formula	symmetry	functional	result
Ti2TcRu	P4/mmm, No. 123	r2SCAN	unit cell volume (Z = 1) 58.32 Å³; volume per atom 14.58 Å³
SrPd2Al3	P6/mmm	r²SCAN+rVV10	unit cell volume (Z = 1) 112.0 Å³
CuZnSTe	R3m	PET-OMat-S (machine-learned potential)	unit cell volume (hexagonal axes) 270.6 Å³; number of atoms in the cell 12; volume per atom 22.55 Å³
LiCrO2	Cmcm, No. 63	HSE06	unit cell volume (Z = 4) 142.6 Å³; volume per atom 8.915 Å³
In3AlAs4	P-43m, No. 215	r²SCAN+rVV10	unit cell volume 213.0 Å³; number of formula units Z 1; volume per atom 26.62 Å³
tetragonal scheelite BiVO4	-	r²SCAN+D4	unit cell volume (Z = 4) 302.4 Å³; volume per atom 12.60 Å³
Ba2AgO2F	R-3m, No. 166	PBEsol	unit cell volume (hexagonal axes, Z = 3) 395.6 Å³; volume per atom 21.98 Å³
U3Pt3Sn4	I-43d, No. 220	r2SCAN	unit cell volume (Z = 4) 941.6 Å³